FrAg3F6 (P1) was studied in r2SCAN, where its distance to the next valence band of its spin equals 0.15 eV.
Within r2SCAN+U, FeInIrO$_{6}$ (P-31c) is found to have a distance to the next valence band of its spin of 0.01 eV.
Within r2SCAN+U, KSrCeCl$_{6}$ (P-31c) is found to have a distance to the next valence band of its spin of 0.00 eV and a distance to the valence top of the other spin of 2.19 eV.
GdYCu$_{2}$O$_{2}$S$_{2}$ (P4mm) was studied in r2SCAN, where its distance to the next valence band of its spin equals 0.00 eV.
Cs$_{2}$PaUS$_{6}$ (Fm-3m) was studied in r2SCAN+rVV10, where its distance to the next valence band of its spin equals 0.00 eV.
GdHCl$_{2}$ (P6$_{3}$/mmc) was studied in r2SCAN+rVV10, where its distance to the next valence band of its spin equals 0.17 eV.
Within r2SCAN+rVV10, Na2BiNpSe4 (P2/m) is found to have a distance to the next valence band of its spin of 0.08 eV.
NiAu$_{2}$GeO$_{4}$ (P2/m) was studied in r2SCAN+U, where its distance to the next valence band of its spin equals 0.09 eV.
Within r2SCAN+rVV10, Rb$_{2}$GdTbTe$_{4}$ (P-3m1) is found to have a distance to the next valence band of its spin of 0.00 eV.
Within r2SCAN+rVV10, Cu$_{2}$TcBr$_{6}$ (R-3) is found to have a distance to the next valence band of its spin of 0.00 eV.
Rb2CeP2S7 (C2) was studied in r2SCAN+rVV10, where its distance to the next valence band of its spin equals 0.01 eV and its distance to the valence top of the other spin equals 1.07 eV.
Within r2SCAN+rVV10, C$_{34}$H$_{28}$Cl$_{4}$Cu$_{2}$N$_{2}$O$_{8}$ (P-1) is found to have a distance to the next valence band of its spin of 0.46 eV.
Within r2SCAN, SrCa2IrO6 (P21/c) is found to have a distance to the next valence band of its spin of 0.00 eV.
Within r2SCAN+U, Co$_{2}$Ti$_{3}$Nb(PO$_{4}$)$_{6}$ (R3) is found to have a distance to the next valence band of its spin of 0.20 eV.
Within r2SCAN, Pd$_{2}$AuF$_{8}$ (C2/m) is found to have a distance to the next valence band of its spin of 0.19 eV.
Within r2SCAN, LaPtCrO6 (P-31c) is found to have a distance to the next valence band of its spin of 0.08 eV.
cobalt(II) selenide (P-3m1) was studied in r2SCAN+rVV10, where its distance to the next valence band of its spin equals 0.00 eV.
Within r2SCAN+rVV10, BaCuCmSe$_{3}$ (Cmcm) is found to have a distance to the next valence band of its spin of 0.00 eV.
Fe2SbCl8 (C2/m) was studied in r2SCAN+U+rVV10, where its distance to the next valence band of its spin equals 0.52 eV.
Within r2SCAN+U, Li2MnP4O12 (Pnma) is found to have a distance to the next valence band of its spin of 0.00 eV.
LiBaTiF$_{6}$ (C2/c) was studied in r2SCAN+U, where its distance to the next valence band of its spin equals 0.00 eV.
Within r2SCAN+U, MnPaF6 (R-3) is found to have a distance to the next valence band of its spin of 2.50 eV.
Mn$_{2}$Zr$_{3}$S$_{8}$ (C2/m) was studied in r2SCAN, where its distance to the next valence band of its spin equals 0.47 eV.
Within r2SCAN, Tl$_{2}$VTe$_{3}$O$_{12}$ (R-3m) is found to have a distance to the next valence band of its spin of 1.66 eV.